r2SCAN+rVV10 predicts that Cs2MgCdBr6 in R-3m has a volume of the conventional unit cell (hexagonal axes) of 1947 Å³ and a number of atoms in the cell of 60.
AM05 predicts that hexagonal MgB2 has a volume of the conventional unit cell (3 atoms) of 28.42 Å³ and a volume per atom of 9.474 Å³.
GFN1-xTB (tight binding) predicts that zinc-blende SiGe has a volume of the conventional unit cell of 185.1 Å³ and a number of atoms in the cell of 8.
r2SCAN+rVV10 predicts that LaAgMgSe3 in Cmcm has a volume of the conventional unit cell (Z = 4) of 553.2 Å³ and a volume per atom of 23.05 Å³.
LDA predicts that Li2BiAsO6 in P4/m has a volume of the conventional unit cell of 106.9 Å³ and a number of atoms in the cell of 10.
r2SCAN gives Ga2GeS in I-42d a volume of the conventional unit cell of 353.1 Å³, a number of formula units Z of 4 and a volume per atom of 22.07 Å³.
r2SCAN gives BiSbSTe2 in Imm2 a volume of the conventional unit cell (20 atoms) of 609.1 Å³.
r2SCAN predicts that Sc2AsS in R-3m has a volume of the conventional unit cell (hexagonal axes, Z = 3) of 229.6 Å³.
PET-OMat-S (machine-learned potential) predicts that the indium aluminum gallium nitride In3AlGa2N6 in P31m has a volume of the conventional unit cell (Z = 1) of 164.2 Å³.
r2SCAN+U predicts that the copper nickel iron oxide CuNiFe4O8 in C2/m has a volume of the conventional unit cell of 293.4 Å³ and a number of atoms in the cell of 28.
optPBE-vdW predicts that MgAu5Al2 in Cmmm has a volume of the conventional unit cell of 278.3 Å³ and a number of atoms in the cell of 16.
PBE0 gives nichromite (NiCr2O4) a volume of the conventional unit cell of 574.0 Å³ and a number of formula units Z of 8.